First-principles data

Formula; Space group; Functional; Result
A15 AuZr3; -; SevenNet-0 (machine-learned potential); volume of the unit cell (Z = 2) 169.3 Å³
Pt2TlSe3; P-3m1; r2SCAN+rVV10; "volume of the unit cell 277.4 Å³; number of atoms in the cell 12; volume per atom 23.12 Å³"